Computed values

Calculations on rutile VO2 (P42/mnm) with MS-PBEl yield a net moment of 0.33 μB per atom.

With r2SCAN meta-GGA, we obtain for NdNi2Sb2 (P4/nmm) a states at the Fermi level of 0.41 per eV per atom.